Computed values

monoclinic Cu2SnS2 (Pm) | HSE06 | computed minimum direct energy gap 1.38 eV | computed Eg^SOC 1.17 eV | computed smallest direct gap including spin–orbit coupling (SOC) 1.37 eV
monoclinic PbTc(PO4)2 (C2/m) | HSE06 | computed minimum direct energy gap 3.35 eV
monoclinic Na3Nd2ErS6 (C2/m) | r2SCAN (remark: 4f levels left out) | computed minimum direct energy gap 2.85 eV
monoclinic NdNi2SbO6 (C2/m) | r2SCAN+U+rVV10 (remark: 4f levels left out) | computed minimum direct energy gap 1.49 eV
triclinic NaPuF5 (P-1) | HSE06 | computed minimum direct energy gap 3.51 eV
Ga2SbAs (Pna21) | HSE06 | computed minimum direct energy gap 1.07 eV | computed Eg^SOC 0.89 eV; vs experiment: GaAs0.5Sb0.5 (alloy, F-43m): band gap = 0.81 eV
orthorhombic RbNa2BO3 (Pmmn) | HSE06 | computed minimum direct energy gap 5.11 eV | computed Eg^SOC 4.85 eV
orthorhombic Er211 (BaEr2CuO5) (Pnma) | B3LYP (remark: 4f levels left out) | computed minimum direct energy gap 3.67 eV
GaAlAsP (I212121) | HSE06 | computed minimum direct energy gap 2.21 eV
monoclinic TbHoNCl3 (C2/m) | HSE06 (remark: 4f levels left out) | computed minimum direct energy gap 3.80 eV
orthorhombic Li3TaSb8O16 (C222) | HSE06 | computed minimum direct energy gap 3.11 eV
monoclinic gallium selenide (GaSe) (P2_1/c) | vdW-DF-cx | computed minimum direct energy gap 1.45 eV; vs experiment: GaSe (ε, P-6m2): smallest direct gap = 2.13 eV (single crystal, 4.2 K, magneto-optical absorption)
monoclinic C5H4N2O5Pb (P2_1/c) | HSE06 | computed minimum direct energy gap 3.84 eV | computed Eg^SOC 3.81 eV | computed smallest direct gap including spin–orbit coupling (SOC) 3.81 eV
triclinic C18H32N8O2 (P-1) | r2SCAN+rVV10 | computed minimum direct energy gap 2.69 eV
AgCSO3F3 (R-3) | HSE06 | computed minimum direct energy gap 5.45 eV | computed Eg^SOC 4.70 eV
NaCr(CO3)(SO4) (P21) | r2SCAN+U | computed minimum direct energy gap 3.36 eV